Crystal & Space group & Theory & Bulk modulus B [GPa] \\
\hline
Zn$_3$InGaO$_6$ & R3m & r2SCAN & 167 \\